WC run on Al2 Cu1 Li1 Se4 [I-42m] finished: unit cell volume (Z = 2) = 351.6 Å³
PET-MAD-S 1.6 (machine-learned potential) run on Ga2In3As5 [R3m] finished: unit cell volume (hexagonal axes) = 786.5 Å³, number of formula units Z = 3
DFT-r2SCAN run on CdSnBi2 [I-42d] finished: unit cell volume = 611.7 Å³, number of atoms in the cell = 16
r²SCAN+rVV10 run on Al1 Nb1 O3 [R-3] finished: unit cell volume (hexagonal axes) = 303.3 Å³, number of formula units Z = 6
DFT-r2SCAN run on Rb2LiInH6 [Fm-3m] finished: unit cell volume = 578.0 Å³, number of atoms in the cell = 40, volume per atom = 14.45 Å³
DFT-r2SCAN run on Ba3GaTiN4 [P-1] finished: unit cell volume (36 atoms) = 671.4 Å³
DFT-PBE run on Ba2 Nb1 O6 Sc1 [P4/mmm] finished: unit cell volume (Z = 1) = 143.5 Å³
DFT-HSE06 run on Nb1 Ru3 Ta1 [Cmcm] finished: unit cell volume = 309.2 Å³, number of formula units Z = 4
DFT (LDA) run on O14 S2 Si4 Sn1 Zr3 [Pm] finished: unit cell volume (24 atoms) = 290.3 Å³
r²SCAN+rVV10 run on Nb1 Pd2 [Immm] finished: unit cell volume = 93.59 Å³, number of atoms in the cell = 6, volume per atom = 15.60 Å³
DFT-r2SCAN run on B4 N4 Zn1 [P-3m1] finished: unit cell volume = 184.1 Å³, number of formula units Z = 2
DFT-r2SCAN run on Ni6 S2 Si1 [I4mm] finished: unit cell volume = 214.9 Å³, number of formula units Z = 2
DFT-PBEsol run on Al2 Co3 Ni3 [P-6m2] finished: unit cell volume = 88.17 Å³, number of formula units Z = 1
r²SCAN+U run on CrMoO4 [P-421m] finished: unit cell volume = 127.3 Å³, number of formula units Z = 2
B3LYP run on Cu1 Nb3 O8 [P2_1/c] finished: unit cell volume (Z = 4) = 585.1 Å³, volume per atom = 12.19 Å³
DFT (LDA) run on C1 N4 Ta3 V2 [P3m1] finished: unit cell volume (Z = 1) = 97.71 Å³, volume per atom = 9.771 Å³
CHGNet 0.3.0 (machine-learned potential) run on Bi2VAsO8 [I-4] finished: unit cell volume (24 atoms) = 314.4 Å³
rVV10 run on Cl3 Mn1 [R3] finished: unit cell volume (hexagonal axes) = 544.5 Å³, number of atoms in the cell = 24, volume per atom = 22.69 Å³
DFT-PBE run on Au3 Zn1 [Pm-3m] finished: unit cell volume = 69.30 Å³, number of atoms in the cell = 4
N12 run on Al3 Nb2 Ta1 Ti3 W3 [Imm2] finished: unit cell volume = 383.9 Å³, number of atoms in the cell = 24, volume per atom = 15.99 Å³
PET-MAD-S 1.6 (machine-learned potential) run on Al3P2As [Cc] finished: unit cell volume = 510.9 Å³, number of atoms in the cell = 24, volume per atom = 21.29 Å³
DFT-r2SCAN run on SrRhZn2Ga [P4/mmm] finished: unit cell volume = 109.7 Å³, number of formula units Z = 1
DFT-r2SCAN run on LaIrGe [P213] finished: unit cell volume (12 atoms) = 275.6 Å³
DFT-PBE run on B2 Er1 Rh3 [P6/mmm] finished: unit cell volume = 78.90 Å³, number of atoms in the cell = 6